Calculated properties

Task: estimate the DFT (r2SCAN) result for Mg2AuSn [P4/mmm, #123].
Answer: ΔE_hull 86 meV/atom, atomisation energy per atom 2.87 eV/atom, N(E_F) 0.32 per eV per atom, unenhanced Sommerfeld coefficient γ 2.96 mJ/(mol K²), density ρ 7.34 g cm⁻³ and E_form (SOC) -0.350 eV/atom

Q: What does DFT (r2SCAN) give for Sc8PtAu2 [C2/m, #12]?
A: The ΔE_hull is 26 meV/atom, the atomisation energy per atom is 4.72 eV/atom, the N(E_F) is 0.35 per eV per atom, the unenhanced Sommerfeld coefficient γ is 9.1 mJ/(mol K²), the density ρ is 6.69 g cm⁻³ and the E_form (SOC) is -0.672 eV/atom.

Q: What does DFT-PBEsol give for stannite-type Cu2HgSiTe4?
A: The wavenumber of the lowest-lying optical phonon at the Brillouin zone centre (negative if imaginary) is 34.91 cm-1, the average linear CTE at room temperature is 7.893 10⁻⁶/K, the average Grüneisen parameter at room temperature is 0.924, the heat capacity at constant pressure (300 K) is 191.36 J/(mol K) and the entropy at 298.15 K is 333.52 J/(mol K).

Q: What does r2SCAN+rVV10 give for Zn3MnTe4 [P-43m, #215]?
A: The vibrational entropy S_vib at T = 50 K is 56.0 J/(mol K), the vibrational entropy S_vib at T = 100 K is 136.8 J/(mol K), the vibrational entropy S_vib at T = 200 K is 253.6 J/(mol K), the vibrational entropy S_vib at T = 298 K is 328.8 J/(mol K), the vibrational entropy S_vib at T = 600 K is 465.6 J/(mol K) and the vibrational entropy S_vib at T = 1000 K is 567.2 J/(mol K).

Q: What does PBEsol+DMFT give for Cr12Sn3Si [Fm-3, #202]?
A: The γ is 35.68 mJ/(mol K²).

Q: What does DFT (r2SCAN) give for Ca2Cu2Ga3 [C2/m]?
A: The ΔE_hull is 61 meV/atom, the atomisation energy per atom is 3.30 eV/atom, the N(E_F) is 0.36 per eV per atom, the unenhanced Sommerfeld coefficient γ is 5.88 mJ/(mol K²) and the density ρ is 5.19 g cm⁻³.

Q: What does DFT (r2SCAN) give for DyOs2Si2 [I4/mmm, #139] (remark: 4f levels left out)?
A: The ΔE_hull is 0.0 meV/atom, the N(E_F) is 0.51 per eV per atom, the unenhanced Sommerfeld coefficient γ is 5.95 mJ/(mol K²), the density ρ is 11.99 g cm⁻³ and the E_form (SOC) is -0.795 eV/atom.

Task: estimate the DFT (r2SCAN) result for Ca2LaMg [I4/mmm, #139].
Answer: ΔE_hull 18 meV/atom, atomisation energy per atom 2.50 eV/atom, N(E_F) 0.58 per eV per atom, unenhanced Sommerfeld coefficient γ 5.44 mJ/(mol K²) and density ρ 2.73 g cm⁻³